Computed values

- LuSbO4 (space group I4_1/a): r2SCAN+rVV10 unit-cell volume 287.0 Å³, number of formula units Z 4
- YScO3 (space group Imma): MACE-MPA-0 (machine-learned potential) unit-cell volume (20 atoms) 257.3 Å³, volume per atom 12.87 Å³
- ScYN2 (space group C2): DFT-PBE unit-cell volume 315.7 Å³, number of formula units Z 6
- Cs2CeCl6 (space group Fm-3m): MACE-MPA-0 (machine-learned potential) unit-cell volume 1321 Å³, number of atoms in the cell 36
- ordered Ta0.5Nb2.5W (space group I4/mmm): DFT (r2SCAN) unit-cell volume 278.6 Å³, number of atoms in the cell 16
- Au3In4Sn (space group P4mm): DFT (r2SCAN) unit-cell volume 180.6 Å³, number of atoms in the cell 8
- Cs3GdO3 (space group C2/m): DFT (r2SCAN) unit-cell volume 766.6 Å³, number of atoms in the cell 28, volume per atom 27.38 Å³
- α-cristobalite SiO2 (space group P4_12_12): MACE-MPA-0 (machine-learned potential) unit-cell volume (Z = 4) 186.1 Å³, volume per atom 15.51 Å³
- BaSrAu2S2F2 (space group P4mm): DFT-PBEsol unit-cell volume 152.7 Å³, number of atoms in the cell 8, volume per atom 19.08 Å³
- Li2In2GeS6 (space group Cc): BLYP unit-cell volume 1115 Å³, number of atoms in the cell 44
- Si2N2O (space group Cc): DFT-PBEsol unit-cell volume 226.5 Å³, number of formula units Z 4, volume per atom 11.33 Å³
- Sc6AgAl5 (space group Cmmm): DFT (r2SCAN) unit-cell volume (Z = 2) 467.5 Å³
- ScCoNiSi3 (space group I4/mmm): DFT (r2SCAN) unit-cell volume (24 atoms) 334.3 Å³
- La2RuPd (space group P4/mmm): DFT (r2SCAN) unit-cell volume (Z = 1) 93.96 Å³
- cubic spinel CdCr2O4: hybrid DFT (HSE06) unit-cell volume 635.6 Å³, number of formula units Z 8
- Na2CaSbH (space group P4/mmm): SCAN unit-cell volume (5 atoms) 108.0 Å³